{"formula": "brownmillerite Sr₂In₂O₅", "sg": "Ima2", "xc": "r2SCAN+rVV10, averaged at 300 K", "mean hole effective mass m_h* [m_0]": 0.76}